First-principles data

When Fe8Co3Pt2Ni3 (space group Amm2) is calculated with PET-OMat-S (machine-learned potential), the volume of the conventional unit cell (32 atoms) is 385.0 Å³.
When Sn9Sb6OSe2 (space group Cm) is calculated with DFT (r2SCAN), the volume of the unit cell (36 atoms) is 1048 Å³ and the volume per atom is 29.11 Å³.
When intermetallic Zr2Pt3 (space group Cmcm) is calculated with DFT (r2SCAN), the unit cell volume is 359.6 Å³ and the number of formula units Z is 4.
We ran r2SCAN+U on FeMgP2O7 (space group P-1) and found that its unit cell volume is 254.1 Å³, its number of atoms in the cell is 22 and its volume per atom is 11.55 Å³.
When AcPuN2Br (space group P21/m) is calculated with DFT (r2SCAN), the unit cell volume (10 atoms) is 243.9 Å³.
When WCuAl (space group P3112) is calculated with r2SCAN+D3(BJ)+SOC, the volume of the conventional unit cell (9 atoms) is 125.8 Å³ and the volume per atom is 13.98 Å³.
When AcCuSi (actinium copper silicide) (space group P63/mmc) is calculated with DFT (r2SCAN), the unit cell volume (Z = 2) is 140.3 Å³.
When Cs2ThBr6 (cesium thorium bromide) (space group Fm-3m) is calculated with r2SCAN+rVV10, the volume of the conventional unit cell (36 atoms) is 1372 Å³.